Simulation summary

As measured, undoped HfO2 (monoclinic, P21/c) has a band gap of 5.8 eV.
Q: What does DD-RSH-CAM give for a lutetium dopant on a hafnium site (Lu_Hf) in cotunnite hafnium oxide [Pnma] (1 in 8) (remark: doubtful: the run may have ended in a false, metastable or unconverged electronic or spin state)?
A: The calculated widest gap near the Fermi level is 4.710 eV, the calculated gap between filled and empty levels is 0.000 eV and the largest spin moment on one atom is 0.507 μB.

Task: estimate the HSE06 + spin-orbit coupling result for holes in Mg2C3 [Pnnm].
Answer: highest power factor over relaxation time (300 K) 12 ×10¹⁰ W/(m K² s), highest power factor over relaxation time (600 K) 34 ×10¹⁰ W/(m K² s) and highest power factor over relaxation time (900 K) 62 ×10¹⁰ W/(m K² s)

Task: estimate the r²SCAN + spin-orbit coupling result for CdSnYb [P-62m] (remark: The undoped crystal's own electrons and holes change the coefficient by 10 μV/K or more up to 10²¹ per cm³ at 300 K, up to 10²¹ at 600 K and up to 10²¹ at 900 K, and the second set's often at heavier doping and lower temperature too. Those values, of which some even have their sign reversed, hang on the overlap, and on giving electrons and holes the same relaxation time. r2SCAN can close a real gap).
Answer: undoped Seebeck coefficient (a, 300 K) -155 μV/K, undoped Seebeck coefficient (a, 600 K) -128 μV/K, undoped Seebeck coefficient (a, 900 K) -100 μV/K, undoped Seebeck coefficient (c, 300 K) -130 μV/K, undoped Seebeck coefficient (c, 600 K) -125 μV/K and undoped Seebeck coefficient (c, 900 K) -100 μV/K

Q: What does HSE06 + spin-orbit coupling give for free carriers (electrons) in Ge5SeTe4 [C2/m]?
A: The Seebeck coefficient at 900 K (doping 1e+19 per cm³) is -134 μV/K, the Seebeck coefficient at 900 K (doping 1e+20 per cm³) is -288 μV/K and the Seebeck coefficient at 900 K (doping 1e+21 per cm³) is -153 μV/K.

Q: What does r2SCAN give for La2Ni8P [Amm2]?
A: The shear modulus is 54.3 GPa, the Young's modulus is 144 GPa, the Poisson ratio is 0.33, the density is 8.13 g/cm³, the hydrostatic bulk modulus is 141 GPa and the universal anisotropy index is 0.38.

Q: What does HSE06 give for Ag3Ga11 [Cm]?
A: The calculated band gap is 0.00 eV.

Task: estimate the r2SCAN result for Ca5Au4 [P21/c].
Answer: bulk modulus 46 GPa

Task: estimate the r2SCAN result for KTP-type potassium germanyl phosphate.
Answer: hole mass (along c) 2.2 m_e and hole mass (along b) 23 m_e

Q: What does HSE06 give for potassium yttrium carbonate [C2/c]?
A: The calculated least direct gap is 6.19 eV.

Task: estimate the r2SCAN result for Ho2InPd2 [P4/mbm].
Answer: colour CIELAB (L*) 75, colour CIELAB (a*) 3, colour CIELAB (b*) 1 and colour CIELAB (C*) 3

Q: What does r2SCAN give for La2Nb3Si4 [P2_1/c]?
A: The plasma frequency is 2.12 eV, the rms Fermi velocity is 2.46 ×10⁵ m/s, the resistivity times mean free path is 29.0 ×10⁻¹⁶ Ω m², the lowest plasma frequency is 1.74 eV, the highest plasma frequency is 2.36 eV and the resistivity times mean free path along best axis is 24.7 ×10⁻¹⁶ Ω m².

Task: estimate the r2SCAN result for AsNiTe [P2_1/c].
Answer: colour CIELAB (L*) 79, colour CIELAB (a*) 0.00, colour CIELAB (b*) -1 and colour CIELAB (C*) 1

Q: What does r²SCAN+rVV10 give for AsCl13NbP [Cmc2_1]?
A: The mean Bader basin volume (Nb) is 10.7 Å³, the mean Bader basin volume (As) is 18.2 Å³, the mean Bader basin volume (P) is 5.8 Å³ and the mean Bader basin volume (Cl) is 30.8 Å³.

Task: estimate the r2SCAN result for La8SbSn5 [I-4].
Answer: energy of formation -1.00 eV/atom

Task: estimate the r2SCAN result for CaCu5In7 [Imm2].
Answer: reflectance (450 nm) 71 %, reflectance (550 nm) 73 %, reflectance (633 nm) 74 % and reflectance (650 nm) 74 %

Task: estimate the r2SCAN result for Cu4MgNd [F-43m].
Answer: density 7.32 g/cm³, energy above competing phases -2 meV/atom and states at Fermi level 0.43 per eV per atom

Task: estimate the PET-OMat-S (machine-learned potential) result for MoRuSi [I4mm].
Answer: elastic constant C44 112.0 GPa, Poisson's ratio (Hill average) 0.305, longitudinal speed of sound in a polycrystal 6.523 km/s, transverse speed of sound in a polycrystal 3.454 km/s and elastic Debye temperature 480.4 K

Task: estimate the r2SCAN result for HfMn4Ti [R3m].
Answer: density 8.29 g/cm³

Q: What does r2SCAN give for O9P2Te2 [Cc]?
A: The elastic constant (C11) is 160 GPa, the elastic constant (C12) is 52.9 GPa, the elastic constant (C13) is 26.3 GPa, the elastic constant (C22) is 109 GPa, the elastic constant (C23) is 32.4 GPa and the elastic constant (C33) is 79.9 GPa.

Task: estimate the r²SCAN+rVV10 with HSE06 band edges result for an Au(111)/TeO2(100) stack.
Answer: electron barrier 2.42 eV

Task: estimate the r²SCAN with HSE06 band edges result for Cu vacancy in CuMgVO4 [Cmcm] (in the growth that favours it most) (remark: further charges may be stable).
Answer: formation energy with Fermi level in mid gap -0.13 eV

Task: estimate the r²SCAN + spin-orbit coupling result for CdHg2STe2 [Cmc2_1] (remark: The undoped crystal's own electrons and holes change the coefficient by 10 μV/K or more up to 10¹⁸ per cm³ at 300 K, up to 10¹⁹ at 600 K and up to 10²⁰ at 900 K, and the second set's often at heavier doping and lower temperature too. Those values, of which some even have their sign reversed, hang on the gap, and on giving electrons and holes the same relaxation time. r2SCAN usually makes a gap too narrow. HSE06 gives these bands a gap of 0.47 eV).
Answer: undoped conductivity over relaxation time (a, 300 K) 0.16 ×10¹⁸ per Ω m s, undoped conductivity over relaxation time (a, 600 K) 0.79 ×10¹⁸ per Ω m s, undoped conductivity over relaxation time (a, 900 K) 1.7 ×10¹⁸ per Ω m s, undoped conductivity over relaxation time (b, 300 K) 0.14 ×10¹⁸ per Ω m s, undoped conductivity over relaxation time (b, 600 K) 0.70 ×10¹⁸ per Ω m s and undoped conductivity over relaxation time (b, 900 K) 1.5 ×10¹⁸ per Ω m s

Task: estimate the r2SCAN result for Ti4CNS2 [P-3m1].
Answer: interband ε2 (0.5 eV) 31, interband ε2 (0.75 eV) 38, interband ε2 (1 eV) 35, interband ε2 (1.25 eV) 28, interband ε2 (1.5 eV) 22 and interband ε2 (2 eV) 15

Task: estimate the r²SCAN+rVV10 result for amorphous Al59La41 oxide (remark: a learned potential made the glass; this method failed its lab check; its conductivities tend to be low).
Answer: Allen-Feldman thermal conductivity (600 K) 0.968 W/(m K)

Task: estimate the r2SCAN result for a neutral sulfur vacancy defect (Vac_S) in AsCdGaS [R3m] (S-rich).
Answer: unrelaxed formation energy 3.68 eV and change of net moment 0.0 μB

Task: estimate the r2SCAN result for trinickel boride [P2_1/m].
Answer: states at the Fermi level 0.55 per eV per atom

Task: estimate the PBEsol result for Nb2ZnGa5 [Cmmm] (on the lattice of Hf2ZnGa5).
Answer: lowest optical phonon at the zone centre (negative if imaginary) 67.68 cm⁻¹

Task: estimate the PBEsol result for Au2CeMg [Fm-3m] (remark: doubtful: the average over energy may be far from the value at the Fermi level itself, and can even change the other way).
Answer: density of states within about 0.2 eV of the Fermi level 2.110 states/eV per atom

Task: estimate the HSE06 result for an oxygen dopant on an antimony site (O_Sb) in Ba4Sb4Ti [P4_2/nmc].
Answer: transition level above valence band (+1/0) 0.97 eV and transition level below conduction band (+1/0) 0.12 eV

Task: estimate the PBEsol result for Cl6GeNa2Sr [R3] (on the lattice of Ag2SrGeCl6).
Answer: lowest optical phonon at the zone centre (negative if imaginary) 65.21 cm⁻¹, mean electronic relative permittivity 3.302, long-wavelength refractive index (mean over directions) 1.817 and birefringence (extraordinary less ordinary index) 0.004

Task: estimate the r²SCAN+U result for Ca3FeGe2O8 [Pmc2_1] (remark: the magnetic order is undecided).
Answer: largest atomic moment 3.48 μB, magnetisation 0.25 T and lead of parallel spins over the best other order -1 meV per magnetic atom

Q: What does r²SCAN+rVV10 give for PF3 [Pc] (no spin)?
A: The energy of formation is -2.51 eV/atom.